At the r²SCAN+U level, monoclinic FeCaF5 [#14] shows a splitting between the top valence band and the next same-spin band of 0.00 eV.